compound, symmetry, method, volume of the conventional unit cell [Å³], number of formula units Z, volume per atom [Å³]
Cs2HgO2, I4/mmm, LDA, 263.4, 2, 26.34